Calculations on C₁₈H₁₂N₂O₂Pt (space group P2₁/c, monoclinic) with HSE06 yield a calculated band gap of 2.3 eV.
Calculations on Sc₃Y₅ (space group P4mm, tetragonal) with r2SCAN yield a calculated band gap of 0.0 eV.
With HSE06, we obtain for GaSBr (space group Pmn21) a calculated band gap of 3.3 eV.
Calculations on VLiO₂ (space group P6₃/mmc, hexagonal) with rSCAN yield a calculated band gap of 1.0 eV.
With HSE06, we obtain for Sn₂In₂KCl₇ (space group Imm2, orthorhombic) a calculated band gap of 2.4 eV.
With HSE06, we obtain for BiCr2SbO8 (space group Cmmm) a calculated band gap of 1.9 eV.
Calculations on Zn₂WZr₅ (space group I4/mmm, tetragonal) with WC yield a calculated band gap of 0.0 eV.
Calculations on Ag2AlGaO4 (space group R-3m) (1 + 1 superlattice) with PBEsol yield a calculated band gap of 1.0 eV.